Crystal	Symmetry	System	Functional	Remark	Result
Dy2OS2	No. 62	F_O	HSE06	further charges may be stable; 4f levels left out	(+1/0) defect level above the top of the valence band 3.10 eV; (+1/0) defect level below the bottom of the conduction band 0.03 eV
Nb3HfS6	No. 182	-	r²SCAN	-	ρλ product along the least favorable axis 101 ×10⁻¹⁶ Ω m²; current spin polarisation P 28 %
Ga2Au2Mg3	No. 65	-	r²SCAN	elastically unstable	stiffness matrix element C11 130 GPa; stiffness matrix element C12 72.5 GPa; stiffness matrix element C13 52.6 GPa; stiffness matrix element C22 90.2 GPa; stiffness matrix element C23 67.6 GPa; stiffness matrix element C33 93.5 GPa
MoZnBa2O6	No. 225	-	HSEsol	-	calculated band gap Eg 3.7 eV
ordered BaZr0.5Ti0.5O3	No. 225	La_Ba	r2SCAN with HSE06 band edges	further charges may be stable	unpaired-electron count n_unp at a net charge of +1 0.00; unpaired-electron count n_unp at a net charge of 0 1
TbB2	P6/mmm	-	revTPSS	-	enthalpy of formation -0.6 eV/atom
CuPd6Mn	No. 225	-	r2SCAN with spin–orbit coupling	-	orbital moment μL of Pd with magnetisation parallel to [1 −1 0] 0.003 Bohr magnetons
TaCl3Br	No. 12	-	rVV10	-	electron band mass 1.99 m₀